DFT results

Within r²SCAN+rVV10, SnVPt2Se8 [P2/m] is found to have a unit cell volume of 267.8 Å³, a number of atoms in the cell of 12 and a volume per atom of 22.32 Å³.
zirconium(IV) selenide (ZrSe2) [Pca21] was studied in SevenNet-l3i5 (machine-learned potential), where its unit cell volume (Z = 4) equals 283.0 Å³ and its volume per atom equals 23.59 Å³.
V2PdSi2 [P4/mbm] was studied in PET-OMat-S (machine-learned potential), where its volume of the unit cell (10 atoms) equals 135.7 Å³ and its volume per atom equals 13.57 Å³.
Ga3AlAs2PSb [Pm] was studied in GFN1-xTB (tight binding), where its cell volume equals 385.6 Å³ and its number of formula units Z equals 2.
Ni3Se4O10Cl2 [C2/m] was studied in r²SCAN+U, where its unit cell volume (38 atoms) equals 555.6 Å³.
Within HISS+SOC, LaPdCuZn [R3m] is found to have a cell volume (hexagonal axes, 12 atoms) of 246.0 Å³ and a volume per atom of 20.50 Å³.
BaCdBiBr [R-3m] was studied in r2SCAN, where its volume of the unit cell (hexagonal axes, 24 atoms) equals 871.1 Å³.
Within r²SCAN+rVV10, GeSi2Te5 [P21/c] is found to have a cell volume of 1060 Å³ and a number of atoms in the cell of 32.
Within PBEsol, YNaSn2S4 [P2/m] is found to have a conventional cell volume (Z = 1) of 183.4 Å³ and a volume per atom of 22.92 Å³.
TiPo [P63/mmc] was studied in BEEF-vdW, where its volume of the conventional unit cell (Z = 2) equals 95.94 Å³.
Within r2SCAN, KRu(PO4)2 [C2/m] is found to have a conventional cell volume (Z = 2) of 333.4 Å³ and a volume per atom of 13.89 Å³.
V4TiSSe9 [P3m1] was studied in r²SCAN+rVV10 (remark: doubtful), where its volume of the unit cell equals 308.2 Å³ and its number of atoms in the cell equals 15.
Within r2SCAN, RuCuAl2 [P4/mmm] is found to have a unit cell volume (4 atoms) of 52.12 Å³ and a volume per atom of 13.03 Å³.
Zn2CuAg12 [Immm] was studied in PBEsol, where its unit cell volume equals 479.3 Å³ and its number of atoms in the cell equals 30.
Within PBEsol, Na2PbF2I4 [I4/mmm] is found to have a unit-cell volume of 545.2 Å³ and a number of formula units Z of 2.
Within rev-vdW-DF2, Rb3PSe4 [I-43m] is found to have a cell volume (16 atoms) of 541.0 Å³.
Within r2SCAN, Cs2UBr6 [Fm-3m] is found to have a conventional cell volume (Z = 4) of 1404 Å³ and a volume per atom of 38.99 Å³.
Hf2ZnNi3Al2 [P-4m2] was studied in r²SCAN+rVV10, where its cell volume V (Z = 1) equals 113.0 Å³ and its volume per atom equals 14.12 Å³.
Within BEEF-vdW, tetragonal BaO2 [I4/mmm] is found to have a cell volume of 103.9 Å³ and a number of atoms in the cell of 6.
Within r2SCAN, ScIr3B4 [P63/m] is found to have a unit cell volume (Z = 2) of 172.0 Å³.
Within PBEsol, CoNiAl2 [P4/mmm] is found to have a unit cell volume of 46.27 Å³ and a number of formula units Z of 1.
Within r2SCAN, Mg2Rh3Sn [P-3m1] is found to have a unit-cell volume of 91.38 Å³ and a number of formula units Z of 1.
NpAsTe [P21/m] was studied in r²SCAN+rVV10, where its volume of the conventional unit cell equals 156.2 Å³, its number of atoms in the cell equals 6 and its volume per atom equals 26.04 Å³.
Within PBE+D3, aluminium nitride (AlN) [Fm-3m] is found to have a unit cell volume of 66.63 Å³ and a number of formula units Z of 4.
Within WC, MgLa3Mn [Pm-3m] is found to have a unit cell volume (5 atoms) of 145.1 Å³ and a volume per atom of 29.02 Å³.
RuAg2O2F4 [C2/m] was studied in PBEsol, where its unit cell volume (18 atoms) equals 260.8 Å³.
Within PET-OMAD-S (machine-learned potential), A15 Mo3Al [Pm-3n] is found to have a cell volume V of 119.0 Å³ and a number of atoms in the cell of 8.
CoRh6Ni [I4/mmm] was studied in r2SCAN (remark: doubtful), where its unit-cell volume (16 atoms) equals 210.1 Å³.
Zr3N2 [R-3m] was studied in PBEsol, where its conventional cell volume (hexagonal axes, Z = 3) equals 212.9 Å³ and its volume per atom equals 14.20 Å³.
Within PBE+D3, BaSnO2 [P4mm] is found to have a cell volume (Z = 1) of 74.99 Å³.
Within PET-OMat-S (machine-learned potential), Ta2Ag [P-1] is found to have a unit-cell volume of 109.3 Å³ and a number of formula units Z of 2.
Rb2CoSi3O9 [P-1] was studied in r²SCAN+U, where its cell volume V equals 387.0 Å³ and its number of atoms in the cell equals 30.